First-principles data

At the r2SCAN meta-GGA level, NaAlSiO4 (Pca21) shows an E_hull of 0.0 meV/atom, an energy of cohesion of 5.93 eV per atom and a mass per unit volume of 2.55 g/cm3. In experiments on NaAlSiO4 (low carnegieite, triclinic), the density is 2.51 g/cm³ (293 K). According to r2SCAN+rVV10, a B2 TiTc(100)/tetragonal ScVO₄(110) stack has a minimum distance across the interface d_min of 1.89 Å and an interface dipole Δ of -1.79 eV. According to r2SCAN meta-GGA, SrCa₂Ag intermetallic (P4/mmm, tetragonal) has an energy of cohesion of 2.33 eV per atom and a mass per unit volume of 3.15 g/cm3. At the r2SCAN meta-GGA level, titanium iron antimonide (Ti₆FeSb₂) (P6̄2m, hexagonal) shows a ⟨q_Bader⟩(Ti) of 1.00 e, a ⟨q_Bader⟩(Fe) of -2.38 e and a ⟨q_Bader⟩(Sb) of -1.81 e. At the r2SCAN meta-GGA level, 2H-AgInO₂ shows a max. polar LO freq. of 640 cm-1. According to r2SCAN meta-GGA, manganese tantalum sulfide (MnTa₃S₆) (P6₃22, hexagonal) has a net magnetic moment μ of 0.44 μB/atom. At the r2SCAN + spin-orbit coupling level, p-type transport in tellurite (TeO₂) shows a S (900 K, doping 1e+18 cm⁻³) of 751 μV/K, a S (900 K, doping 1e+19 cm⁻³) of 553 μV/K, a S (900 K, doping 1e+20 cm⁻³) of 358 μV/K and a S (900 K, doping 1e+21 cm⁻³) of 183 μV/K. At the r2SCAN0 level, ScGaAl2N4 (P3m1) (-1.5% uniaxial strain along [0001], other dimensions held) shows a computed band gap of 5.15 eV. At the r2SCAN meta-GGA level, As1 O3 Sr1 (P1, triclinic) (remark: signs depend on the cell's orientation) shows a piezoelectric strain tensor component d21 of -8.0 pC/N, a piezoelectric strain tensor component d22 of 15.3 pC/N, a piezoelectric strain tensor component d23 of -5.0 pC/N, a piezoelectric strain tensor component d24 of 0.7 pC/N, a piezoelectric strain tensor component d25 of 4.8 pC/N and a piezoelectric strain tensor component d26 of -4.5 pC/N. According to r2SCAN meta-GGA, a (012̄)-oriented surface of Ge7 In7 Li1 O28 S1 (P1, triclinic) has a γ_surf of 0.92 J/m^2. At the r2SCAN+rVV10 level, As1 H6 N2 (P1̄, triclinic) shows a computed band gap of 0.35 eV. According to r2SCAN meta-GGA, lanthanum silver silicide (LaAgSi) (P6₃/mmc, hexagonal) has a number of electrons in occupied 5d states per La atom of 2.0, a mean energy of the filled lanthanum 5d states measured from the Fermi level of -2.56 eV, a number of electrons in occupied 4f states per La atom of 0.2, a mean energy of the filled lanthanum 4f states measured from the Fermi level of -1.79 eV, a number of electrons in occupied 4d states per Ag atom of 9.7 and a mean energy of the filled silver 4d states measured from the Fermi level of -5.55 eV. According to r2SCAN meta-GGA, TiAgAl intermetallic (Imma, orthorhombic) has a ħω_p (intraband, unscreened) of 3.81 eV, an unscreened plasma energy (minimum over polarisation directions) of 3.65 eV, a lowest volume plasmon energy E_p of 13.56 eV, a plasmonic quality factor −ε_1/ε_2 at 633 nm of 0.24, a percentage of solar radiation absorbed by an opaque slab of 43 % and a luminous transmittance T_lum for a 10 nm thin film of 31 %. At the r2SCAN meta-GGA level, barium strontium hafnium oxide (BaSr₂Hf₂O₇) (I4/mmm, tetragonal) shows an electron eff. mass (ab plane) of 0.36 mₑ and a c-axis electron effective mass of 28 mₑ. At the the RPA on formation and cohesion (on r2SCAN's orbitals) level, barium strontium titanium oxide (BaSr₂Ti₂O₇) (I4/mmm, tetragonal) (remark: from hcp Ti) shows a random-phase-approximation (RPA) formation energy of -3.342 eV per atom. At the r2SCAN meta-GGA level, Ba₂IrAl₂ intermetallic (R3̄m, rhombohedral) shows a net magnetic moment μ of 0.00 μB/atom. At the r2SCAN meta-GGA level, Ga5 P3 Se3 (Pmm2, orthorhombic) (for T = 300 K) shows a lattice thermal conductivity along the a axis of 18 W/m-K, a lattice thermal conductivity κ_l in the b direction of 8.3 W/m-K and a lattice thermal conductivity κ_l in the c direction of 10 W/m-K. According to HSE06 hybrid DFT, BaSrMg intermetallic (F4̄3m, cubic) has a lowest q = 0 optical phonon frequency ν_opt (minus sign if imaginary) of 82.67 cm-1. At the HSE06 hybrid DFT level, a (110)-oriented surface of Ag2 As1 Cu1 S4 (I4̄, tetragonal) (a half-occupied layer of AgCu termination above S, from the bulk band edges) shows an E_vac − E_VBM of 6.01 eV. According to HSE06 hybrid DFT, a hafnium–nitrogen defect pair (Hf_{Si}–N_{O}) in alpha-quartz SiO₂ (P3₂21, trigonal) (remark: Hf_Si–N_O(+3) may not be converged) has a spin magnetic moment in the +3 charge state of 0 Bohr magnetons. According to r2SCAN meta-GGA, SrRh2O4 (Pmmn) has a K/μ of 2.62, a longitudinal speed of sound of 5.69 km s⁻¹, a transverse sound velocity of 2.86 km s⁻¹, an average elastic wave velocity v_m of 3.21 km s⁻¹, a Debye temperature of 402 K and a minimum lattice thermal conductivity κ_min of 1.1 W/m-K. At the r2SCAN+U+rVV10 level, manganese palladium iodide (Mn₂PdI₆) (P3̄1m, trigonal) shows an electron band mass of 3.10 mₑ. According to r2SCAN meta-GGA, Ge2 La6 Ni1 S14 (P3, trigonal) (for T = 600 K) has a phonon frequency at 50% of cumulative κ_lat (grain size 100 nm) of 37 cm-1 and a phonon frequency at 90% of cumulative κ_lat (grain size 100 nm) of 73 cm-1. At the r2SCAN+U level, strontium manganese aluminum oxide (Sr₃Mn₂AlO₉) (P3̄m1, trigonal) shows an enthalpy of formation of -2.68 eV per atom.